DFT results

* monoclinic YS2 (P2_1/c, No. 14): DFT-r2SCAN elastic stiffness constant C11 177 GPa, elastic stiffness constant C12 57.9 GPa, elastic stiffness constant C13 44.6 GPa, elastic stiffness constant C22 140 GPa, elastic stiffness constant C23 53.7 GPa, elastic stiffness constant C33 140 GPa
* orthorhombic La2MnRu2 (Immm, No. 71): DFT-r2SCAN mean La Bader volume 22.2 Å^3, mean Mn Bader volume 16.3 Å^3, mean Ru Bader volume 24.1 Å^3
* Mg3Mn4S8 (C2/m): DFT-r2SCAN (remark: metallic, and in good metals electrons carry most of the heat) Pugh's ductility index (B/G) 1.62, longitudinal elastic wave velocity (v_l) 6.21 km/s, transverse acoustic velocity 3.61 km/s, average acoustic velocity 4.01 km/s, characteristic Debye temperature Θ 455 K, κ_ph,min 1.1 W m-1 K-1
* tetragonal TaPt6Al (P4/mmm, No. 123): DFT-r2SCAN incompressibility 261 GPa